crystal  space group  case  functional  result  observed
Li2V8Au3H7  I-4m2  element: H  a learned potential, harmonic, on a structure that the potential relaxed and DFT didn't  upper-to-lower edge frequency ratio of the lowest phonon band gap (machine-learning potential, 1 if no gap) 1.04; ZPE (MLIP) 113.4 meV per atom; S_vib (298 K, MLIP) 424 J/(mol K); average vibrational frequency of H from a machine-learning potential 1358 1/cm  -
holmium aluminum germanide (Ho₂AlGe₂)  Immm, no. 71  -  PBEsol, quasi-harmonic to first order, at constant pressure, with the electrons' part, if any  constant-pressure heat capacity at 300 K calculated with PBEsol 122.5 J/(mol K)  -
NaAu₄Al₄ intermetallic  I422, no. 97  temperature: 300  PET-OMAD, anharmonic (SCPH), at 300 K, on a structure that the potential relaxed and DFT didn't  MLIP-based SCPH volume V at T = 300 K 20.56 Å3/atom; vibrational entropy at 300 K from SCPH with a machine-learning potential 337.5 J/(mol K)  -
Ac2FeAlO6  Fm-3m  -  r²SCAN+U, quasi-harmonic to first order, at constant pressure, with the electrons' part, if any  CP (r²SCAN+U, T = 300 K) 204 J/(mol K)  -
Li₅Pd₄Zn₂Ga₇ intermetallic  C2/m, no. 12  -  a learned potential, quasi-harmonic to first order, at constant pressure, on a structure that the potential relaxed and DFT didn't  molar heat capacity Cp at 300 K using a machine-learning force field 425 J/(mol K)  -
lithium nickel oxide (LiNi₃O₄)  I4/mmm, no. 139  -  PBEsol, harmonic  PBEsol first phonon gap edge ratio (upper/lower, 1 if gapless) 1.07; harmonic ZPVE at the GGA-PBEsol level 58.4 meV per atom; harmonic lattice entropy at 298 K from PBEsol phonons 152.0 J/(mol K); constant-volume heat capacity at 298 K (PBEsol, harmonic approximation) 163.2 J/(mol K)  -
GaHSiSr  P3m1, no. 156  -  PET-OMAD-S (machine-learned potential)  lowest q = 0 optical phonon frequency ν_opt (minus sign if imaginary) 128.0 1/cm; mean linear expansion coefficient α at 300 K 17.79 ×10⁻⁶ K⁻¹; CTE perpendicular to c at 300 K 6.526 ×10⁻⁶ K⁻¹; linear thermal expansion coefficient parallel to the c axis at 300 K 40.33 ×10⁻⁶ K⁻¹; macroscopic Grüneisen parameter at 300 K 1.488; isobaric heat capacity at 300 K 77.24 J/(mol K)  -
mercury magnesium sulfide (HgMgS₂)  R3m, no. 160  -  PET-OMAD-S (machine-learned potential)  lowest q = 0 optical phonon frequency ν_opt (minus sign if imaginary) 42.77 1/cm; mean linear expansion coefficient α at 300 K 1.371 ×10⁻⁶ K⁻¹; macroscopic Grüneisen parameter at 300 K 0.147; isobaric heat capacity at 300 K 91.16 J/(mol K); 298.15 K entropy 140.20 J/(mol K)  -
niobium phosphide (NbP)  P-6m2, no. 187  -  PET-OMAD-S (machine-learned potential)  mean linear expansion coefficient α at 300 K 7.355 ×10⁻⁶ K⁻¹; macroscopic Grüneisen parameter at 300 K 1.626; isobaric heat capacity at 300 K 43.72 J/(mol K); 298.15 K entropy 44.94 J/(mol K)  -
B2 MgAg  Pm-3m  -  DFT (PBEsol)  mean linear expansion coefficient α at 300 K 20.16 ×10⁻⁶ K⁻¹; macroscopic Grüneisen parameter at 300 K 1.995; isobaric heat capacity at 300 K 49.36 J/(mol K); 298.15 K entropy 75.38 J/(mol K)  linear thermal expansion coefficient = 21 10⁻⁶/K (293 K), heat capacity = 48.8 J/(mol K) (290 to 373 K)
Cs2PdC2  P-3m1  -  PET-OMAD-S (machine-learned potential)  mean linear expansion coefficient α at 300 K 22.02 ×10⁻⁶ K⁻¹; macroscopic Grüneisen parameter at 300 K 1.273; isobaric heat capacity at 300 K 108.95 J/(mol K); 298.15 K entropy 197.15 J/(mol K)  -
MnP-type PdSi  Pnma  -  PET-OMAD-S (machine-learned potential)  lowest q = 0 optical phonon frequency ν_opt (minus sign if imaginary) 93.03 1/cm; mean linear expansion coefficient α at 300 K 10.69 ×10⁻⁶ K⁻¹; macroscopic Grüneisen parameter at 300 K 1.948; isobaric heat capacity at 300 K 46.10 J/(mol K); 298.15 K entropy 57.86 J/(mol K)  linear thermal expansion coefficient = 16 10⁻⁶/K
GeN₂Zn  R3m, no. 160  -  DFT (PBEsol)  lowest q = 0 optical phonon frequency ν_opt (minus sign if imaginary) 119.8 1/cm; mean linear expansion coefficient α at 300 K 4.796 ×10⁻⁶ K⁻¹; CTE perpendicular to c at 300 K 4.596 ×10⁻⁶ K⁻¹; linear thermal expansion coefficient parallel to the c axis at 300 K 5.197 ×10⁻⁶ K⁻¹; macroscopic Grüneisen parameter at 300 K 0.897; isobaric heat capacity at 300 K 73.28 J/(mol K)  -
α-MgH2  P42/mnm  -  DFT (PBEsol)  lowest q = 0 optical phonon frequency ν_opt (minus sign if imaginary) 182.3 1/cm; linear thermal expansion coefficient parallel to the c axis at 300 K 7.422 ×10⁻⁶ K⁻¹; isobaric heat capacity at 300 K 36.15 J/(mol K); 298.15 K entropy 32.70 J/(mol K)  heat capacity = 35 J/(mol K) (298 K), standard entropy = 31.1 J/(mol K) (single crystal, 298 K)
nickel manganese nitride (NiMnN)  P4/mmm, no. 123  -  PBEsol, quasi-harmonic to first order, at constant pressure  constant-pressure heat capacity at 300 K calculated with PBEsol 61.2 J/(mol K)  -
niobium iron ruthenium antimonide (Nb₄FeRu₃Sb₄)  P-43m, no. 215  -  DFT (PBEsol)  mean linear expansion coefficient α at 300 K 6.054 ×10⁻⁶ K⁻¹; macroscopic Grüneisen parameter at 300 K 1.626; isobaric heat capacity at 300 K 280.6 J/(mol K); 298.15 K entropy 357.5 J/(mol K)  -